Computed values

crystal	symmetry	functional	V/N [A^3/atom]
Mg4CdSe5	R3m	r²SCAN	26.8
Sr2MgAl	P4/mmm	r²SCAN	33.7